DFT results

At the DFT-r2SCAN level, NaLiU2S5 (I4/m) shows a separation of the two highest valence bands in the VBM spin channel of 0.09 eV.